Calculated properties

r²SCAN run on In2P3N7 (P-421m) finished: crystal density = 5.36 g/cm³, formation energy ΔE_cp relative to the most competing phases = 25 meV/atom, E_coh = 4.46 eV atom⁻¹
r²SCAN run on ZnNaAs (P4/nmm) finished: crystal density = 4.48 g/cm³, formation energy ΔE_cp relative to the most competing phases = -94 meV/atom, E_coh = 2.35 eV atom⁻¹
r²SCAN run on LiInS (Cmcm) finished: crystal density = 3.774 g/cm³, mean NN distance = 2.547 Å, length of lattice vector a = 3.835 Å, unit-cell edge length b = 14.11 Å, c-axis lattice parameter = 5.001 Å, mean bond length between the Li site and its 4 nearest neighbours = 2.546 Å
r²SCAN run on AuAs2 (C2/c) finished: crystal density = 8.78 g/cm³, formation energy ΔE_cp relative to the most competing phases = 5 meV/atom, E_coh = 3.07 eV atom⁻¹, D(E_F) = 0.38 per eV per atom